DFT results

Crystal, Symmetry, Functional, Result
wurtzite CuCl, -, MS2, unit-cell volume (Z = 2) 77.59 Å³
cubic FeBaO3, -, MACE-MPA-0 (machine-learned potential), unit-cell volume (5 atoms) 65.38 Å³
SnGe2SiO8, Pm, DFT (r2SCAN), unit-cell volume 115.3 Å³; number of formula units Z 1
InZrSc2O, P4/mmm, r2SCAN+rVV10, unit-cell volume (Z = 1) 87.67 Å³
Zr4Ge2CN, P-3m1, OFR2, unit-cell volume (8 atoms) 127.8 Å³
Ag2NaTa3O9, P-3m1, r2SCAN+D3(BJ)-ATM, unit-cell volume (15 atoms) 184.5 Å³
CsRbCu2H4, F-43m, DFT (LDA), unit-cell volume 457.4 Å³; number of formula units Z 4
Zn3K2CsAs3, P63/mcm, r2SCAN+rVV10, unit-cell volume (Z = 2) 494.6 Å³
Co6La2Ge3, P-62m, DFT-PBE, unit-cell volume (Z = 1) 183.3 Å³
CrHfO5, I212121, r2SCAN+rVV10, unit-cell volume (Z = 4) 420.0 Å³
Sn2Pb2SSe3, P4mm, optB88-vdW, unit-cell volume (8 atoms) 231.2 Å³
PdCoK2F6, P-1, r2SCAN+U, unit-cell volume (10 atoms) 143.6 Å³; volume per atom 14.36 Å³